compound	space group	theory	remark	magnetic moment [μB per formula unit]
(NH₄)₂S₄	C2, monoclinic	r2SCAN+rVV10	-	0.00
BaPdGe₂As	I4mm, tetragonal	r2SCAN meta-GGA	-	0.00
V₄BP₃	P6₃/mmc, hexagonal	r2SCAN meta-GGA	-	0.00
La₂MnCuSi₄	Amm2, orthorhombic	r2SCAN meta-GGA	another spin order may be lower	3.09
ThOBr2	P21/m	r2SCAN meta-GGA	-	0.00
paramontroseite vanadium dioxide	Pnma, orthorhombic	vdW-DF-C09	-	1.00
double perovskite NaBa₂ReO₆	-	r2SCAN meta-GGA	-	0.00
enargite-type Cu₃SbS₄	-	HSEsol	-	0.00
V₃Cr₃Ge₂	R32, rhombohedral	r2SCAN meta-GGA	-	0.6
LuPaO₄	I4₁/amd, tetragonal	DFT (PBEsol)	-	0.00
AgCo₂SeCl₃	R-3m, rhombohedral	r2SCAN meta-GGA	the magnetic order is undecided	0.00
FeRu5Si4	P4/mmm	DFT (PBEsol)	not the ground state	3.76
Ni20Zn2GaB6	Fm-3m	r2SCAN meta-GGA	-	0.00
CeBr₂	R3m, rhombohedral	r2SCAN+rVV10	-	2.00
Sn3O4	P42/mbc	HSEsol	-	0.00
monoclinic double perovskite Pb₂CoTeO₆	P2₁/c, monoclinic	r2SCAN meta-GGA	-	0.00